crystal, space group, system, method, result, expt.
PtHgF6, "R-3, rhombohedral", -, DFT-r2SCAN, net spin moment 0.00 μB per atom, -
Ti, "Fm-3m, cubic", under 12 GPa pressure, DFT-PBEsol, dimensionless electron–phonon coupling λ_el-ph 1.268; electronic mean free path at T = 300 K 1.678 nm, "Ti (P63/mmc) at ambient pressure: electron–phonon coupling constant = 0.38 (empirical, from tunnelling, Tc and specific heat)"
V4Se4S5I4, "P4/nmm, tetragonal", -, r²SCAN+rVV10, cell volume per atom 28.1 A^3/atom, -
Pd2CuIn, P-6m2, -, PET-OMAD-S (machine-learned potential), elastic constant C44 50.79 GPa; VRH Poisson's ratio 0.390; longitudinal acoustic velocity (polycrystalline average) 4.071 km/s; isotropic aggregate V_S 1.729 km/s; Debye temperature derived from elastic moduli 232.8 K, -
Mo2SeS3, "P3m1, trigonal", -, DFT-HSE06, calculated direct gap E_g^dir 1.61 eV, -
Al3BO6, Pmn21, -, r²SCAN+U, cell volume per atom 8.4 A^3/atom, -
NiFeO5As, "P-1, triclinic", -, r²SCAN+U, net spin moment 0.12 μB per atom, -
Zn2Cs2Te5, "C2/m, monoclinic", -, r²SCAN+rVV10, cell volume per atom 35.8 A^3/atom, -
CoRuB, "Fmmm, orthorhombic", -, revPBE, net spin moment 0.51 μB per atom, -
Ni2PrGe2, "I4/mmm, tetragonal", -, DFT-r2SCAN, orientationally averaged coefficient of linear thermal expansion α_L at 300 K from fully quasiharmonic r²SCAN calculations 13.4 ppm/K; fraction of the positive contribution to thermal expansion canceled by modes with negative Grüneisen parameters at 300 K (r2SCAN) 0.0 %, -
wurtzite AlAs, P63mc, "(10-10) surface, 14.0 Å film", DFT-PBE, calculated E_g 1.48 eV, "bulk AlAs (zincblende, F-43m): band gap = 2.15 eV (298 K)"
CsCl-type LuAu, -, -, DFT-r2SCAN, dimensionless electron–phonon coupling λ_el-ph 0.491; electronic mean free path at T = 300 K 6.265 nm, -
BaBiF6, C2, -, a fit to the RPA's screening (on r²SCAN's bands), inverse screening length 1.36 Å⁻¹, -
Mo3TiB4, "Amm2, orthorhombic", -, DFT-r2SCAN, E_form -0.69 eV/atom, -
"InSe:Cd (N_Cd = 10^16.2 cm⁻³, T_growth = 600 °C, anion share = 0.7)", -, -, r²SCAN, base-10 logarithm of the hole concentration per cm³ 16.11; common logarithm of the compensating charge per cubic centimetre 15.39; common logarithm of the solubility per cubic centimeter 18.06; dopant supersaturation -0.377 eV, -
TaTiN, "P3m1, trigonal", -, PET-OMat-S (machine-learned potential), elastic constant C44 85.54 GPa; VRH Poisson's ratio 0.299; longitudinal acoustic velocity (polycrystalline average) 5.866 km/s; isotropic aggregate V_S 3.139 km/s; Debye temperature derived from elastic moduli 444.3 K, -